Compound, Symmetry, Case, Functional, Remark, Result
MoAl2F9, "P-3m1, #164", -, r2SCAN+U, -, average spin moment ms per Mo site including the moments it induces 3 μ_B
Mn2KHTe2, "P4/mmm, #123", -, r2SCAN+rVV10, -, E_form -0.65 eV atom⁻¹
barium tellurate, "P21/c, #14", -, r2SCAN, -, ρ_calc 5.38 g/cm³; formation energy ΔEcp relative to the most competing phases -45 meV per atom; crystal binding energy relative to isolated atoms 4.56 eV atom⁻¹
calcium nitride, "P-3m1, #164", (10-10) plane strained biaxially by +1.2%, SOGGA, -, lowest zone-center optical phonon frequency (negative if imaginary) 115.5 cm⁻¹
a-Sn16.2Ge8.8W6.2O68.8, -, -, r2SCAN+rVV10, a learned potential made the glass, "Cahill-Pohl lower limit to the thermal conductivity at 300 K 0.80 W/(m·K); κ_min (Cahill-Pohl, high-T limit) 0.86 W/(m·K); longitudinal sound speed cL 4.21 km/s; transverse sound velocity 2.34 km/s"
CaFe3Al9, C2/m, -, r2SCAN, -, second-order elastic constant C46 -5.8 GPa
Co5Re, "Pmmn, #59", -, r2SCAN, the magnetic order is undecided, magnetization M 1.11 Bohr magnetons per atom
Al4ZnAs4Se, "R3m, #160", -, r2SCAN, -, highest polar longitudinal optical phonon frequency 397 cm⁻¹
YInCl6, C2/c, -, rev-vdW-DF2, -, lattice constant a 12.06 Å; unit-cell parameter b 11.49 Å; c 6.599 Å; ρ_calc 3.076 g/cm³; avg. NN distance rNN 2.581 Å; cell angle beta (conventional cell) 100.4 deg
ZnMgTi2Lu4N2, "I4/mmm, #139", at the lattice parameters of Sc4Ti2MgZnN2, MACE-MPA-0 (machine-learned potential), -, lowest zone-center optical phonon frequency (negative if imaginary) -46.03 cm⁻¹
MgS/ZnS0.3125Te0.6875 on GaAs(110), -, -, HSE06 with spin–orbit coupling, -, conduction-band offset (second layer minus the first layer) -0.130 eV; valence-band offset (first layer minus the second layer) -2.53 eV; computed band gap of the first layer 4.53 eV; computed band gap of the second layer 1.87 eV
BiNi2Mn, "P-3m1, #164", -, "PET-OMat, harmonic, on a structure that the potential relaxed and DFT didn't", -, "MLIP-predicted lowest ω_opt(Γ) (< 0 if imaginary) 9 cm⁻¹; ω_max(Γ) (MLIP, no LO-TO splitting) 250 cm⁻¹; minimum phonon frequency over cell-doubling q-points with a machine-learned interatomic potential (negative values denote imaginary frequencies) 4 cm⁻¹; MLIP minimum phonon frequency ω_min (negative if imaginary, otherwise 0) 0 cm⁻¹; maximum phonon frequency (machine-learning potential) 264 cm⁻¹; MLIP-predicted mean phonon wavenumber 150 cm⁻¹"
Ag4RuSc5, "P4/mmm, #123", -, r2SCAN, -, mean Bader basin volume V_Bader of Sc 11.7 Å3; mean Bader basin volume V_Bader of Ru 25.5 Å3; mean Bader basin volume V_Bader of Ag 26.9 Å3
AuRh3Y2Ge4, "P-4m2, #115", -, r2SCAN, -, bulk modulus B0 141 GPa
Au2La2Ca3, "C2/m, #12", -, r2SCAN, -, EFG asymmetry (La) 0.79; La quadrupolar coupling constant CQ (absolute value) 29.5 MHz; highest zero-field quadrupole resonance frequency of the La nuclei 5.89 MHz
BeTe, F-43m, -, "PBEsol, with the gap widened to HSE06's", -, ε∞ (scissor-corrected to the HSE06 gap) 6.9; total (electronic + ionic) dielectric constant with the gap shifted to that of HSE06 7.7
VAlO3, "Pnma, #62", -, r2SCAN with spin–orbit coupling, -, V orbital magnetic moment (spin quantization axis along a) -0.030 μ_B; orbital moment μL of V for b-axis magnetisation -0.030 μ_B
Li3UN3, I4mm, -, r2SCAN, -, volume 12.1 A^3/atom
Co2HfSiC, "Cmcm, #63", -, r2SCAN, -, normalized first moment of the occupied C 2p projected density of states about EF -4.82 eV
CaCs2F4, "I4/mmm, #139", -, r2SCAN, without LO-TO splitting, highest phonon wavenumber at q = 0 (without LO–TO splitting) 392 cm⁻¹
Zn3Mg3La2Ge3, "P-62m, #189", -, r2SCAN, -, solar energy absorption of an opaque layer 46 %; visible light transmittance of a 10 nm film 13 %; bandwidth of hyperbolic dispersion 0.00 eV; interband ε2 averaged over 800–2500 nm 16
PtRh6Ni, "C2/m, #12", -, r2SCAN, -, Ni-site Vzz -0.74 ×10²¹ V/m²; EFG asymmetry (Ni) 0.69; Ni quadrupolar coupling constant CQ (absolute value) 2.90 MHz; highest zero-field quadrupole resonance frequency of the Ni nuclei 1.56 MHz
Au2NaRb3Sb2, "Pm, #6", -, r2SCAN+rVV10 shifted to the HSE06 gap, -, n∞ 2.81; electronic contribution to the dielectric constant 7.90; index of refraction at 589 nm 3.77; birefringence Δn at long wavelengths 0.586; refractive-index anisotropy at 589 nm 1.313; direct-transition absorption onset at α = 1 × 10⁴ cm⁻¹ 1.68 eV
Pb6Se5, "C2/m, #12", -, r2SCAN with spin–orbit coupling, "The undoped crystal's own electrons and holes change the coefficient by 10 μV/K or more up to 10²⁰ per cm³ at 300 K, up to 10²¹ at 600 K and up to 10²¹ at 900 K, and the second set's often at heavier doping and lower temperature too. Those values, of which some even have their sign reversed, hang on the overlap, and on giving electrons and holes the same relaxation time. r2SCAN can close a real gap. HSE06 gives these bands no gap", "undoped electrical conductivity over relaxation time along the best-conducting direction at 300 K 56 ×10¹⁸ per Ω m s; undoped electrical conductivity over relaxation time along the best-conducting direction at 600 K 68 ×10¹⁸ per Ω m s; undoped electrical conductivity over relaxation time along the best-conducting direction at 900 K 81 ×10¹⁸ per Ω m s; electrical conductivity divided by relaxation time (undoped, second-best conducting axis, 300 K) 45 ×10¹⁸ per Ω m s; electrical conductivity divided by relaxation time (undoped, second-best conducting axis, 600 K) 51 ×10¹⁸ per Ω m s; electrical conductivity divided by relaxation time (undoped, second-best conducting axis, 900 K) 58 ×10¹⁸ per Ω m s"
ZrTi5C6, C2/m, "P substituting for C (site 1 of 2), 1 in 18", HISS, -, N(E) within ~0.4 eV of EF 0.097 states/eV per atom
BaSn2O3, C2, -, r2SCAN, -, E_form -1.96 eV atom⁻¹
InHf4C2S, "P-6m2, #187", -, r2SCAN, -, Fermi-level density of states g(EF) in the presence of SOC 0.18 per eV per atom
nickel phosphorus trisulfide, "C2/m, #12", -, r2SCAN+rVV10, -, volume 18.5 A^3/atom
Ni4ZrHf, "F-43m, #216", -, HSE06, -, computed energy gap 0.00 eV
(021)-oriented Zr3P surface, "Cmcm, #63", -, r2SCAN, -, WF 3.65 eV
InIrTiMg, "F-43m, #216", -, PBEsol, -, conduction-band effective mass 1.95 mₑ
(110)-oriented orthorhombic silicon disulfide surface, -, "S-terminated, with S and 2 Si beneath, from the bulk band edges", HSE06, -, E_vac − E_CBM 3.02 eV